Simulation summary

La2BiNiO6 (P2_1/c) / r2SCAN+U / field gradient Vzz (La): -13.1 ×10²¹ V/m² / field gradient's asymmetry (La): 0.34 / quadrupole coupling size (La): 65.3 MHz / highest NQR line (La): 13.8 MHz / field gradient Vzz (Bi): -5.72 ×10²¹ V/m² / field gradient's asymmetry (Bi): 0.92
Pd5Ag2Au2 (P-1) / r²SCAN / field gradient Vzz (Ag): 0.75 ×10²¹ V/m²
CaCu2Al10 (Fmmm) / r²SCAN / field gradient Vzz (Ca): 0.35 ×10²¹ V/m² / field gradient's asymmetry (Ca): 0.90 / quadrupole coupling size (Ca): 0.340 MHz / highest NQR line (Ca): 0.067 MHz / field gradient Vzz (Cu): -1.98 ×10²¹ V/m² / field gradient's asymmetry (Cu): 0.49
V6PtSn (Pm-3) / r²SCAN / field gradient Vzz (V): 2.34 ×10²¹ V/m² / field gradient's asymmetry (V): 0.36 / quadrupole coupling size (V): 2.94 MHz / highest NQR line (V): 0.622 MHz / field gradient Vzz (Sn): 0.98 ×10²¹ V/m² / field gradient's asymmetry (Sn): 0.00